Task: estimate the r²SCAN+rVV10 result for VMoS₄ in P6̄m2.
Answer: interband absorption onset energy 0.77 eV, solar absorptance of an opaque sample 63 %, fraction of daylight transmitted by a 10-nm-thick film 34 %, hyperbolic window width 0.00 eV and avg. Im ε_inter for λ from 800 to 2500 nm 1.9